DFT results

1T-VSe$_2$ / LDA / magnetic moment: 0.18 μB per formula unit
orthorhombic RbSc$_2$F$_7$ (Cmmm, #65) / r²SCAN / net magnetic moment: 0.00 μB per formula unit
hexagonal LaPt (P6$_3$/mmc, #194) / PBE / magnetic moment per formula unit: 0.00 μB
cubic NaBaFe$_3$O$_6$ (Ia$\bar{3}$, #206) / r²SCAN+U / total magnetic moment: 0.00 μB per formula unit
orthorhombic BeAl$_2$SeS$_3$ (Ima2, #46) / PBE / magnetic moment per formula unit: 0.00 μB
AgAuSe (C2/m) / r²SCAN / total magnetic moment: 0.00 μB per formula unit
tetragonal Fe$_2$Co$_3$Ag$_3$ (P4mm, #99) / LDA (remark: another spin order may be lower) / magnetic moment: 10.15 μB/formula unit
orthorhombic Co$_2$PtCu (Pmmm, #47) / SOGGA (remark: another spin order may be lower) / magnetic moment: 3.79 μB per formula unit
TlCoAlF6 (P321) / r²SCAN (remark: another spin order may be lower) / net magnetic moment: 3.01 μB per formula unit
monoclinic BaIn$_2$P$_2$ (P2$_1$/m, #11) / r²SCAN / net moment per formula unit: 0.00 μB
cubic MnPdF$_6$ (Fm$\bar{3}$m, #225) / HSE06 / magnetic moment: 5.00 μB per formula unit
hexagonal NpI$_3$ (P6$_3$/m, #176) / HISS (remark: not the ground state) / magnetic moment per formula unit: 4.0 μB
orthorhombic Gd$_2$RhCuZn$_2$ (Pnma, #62) / PBE+U (remark: another spin order may be lower) / total spin moment per formula unit: 14.71 μB
CuInTe2 (I-42d) / r²SCAN / net magnetic moment: 0.00 μB per formula unit
cubic Ba$_2$UMnS$_6$ (Fm$\bar{3}$m, #225) / LDA+U (remark: another spin order may be lower) / magnetic moment: 5.0 μB/formula unit
rhombohedral MnSiO$_3$ (R$\bar{3}$, #148) / PBEsol / total spin moment: 0.00 μB/formula unit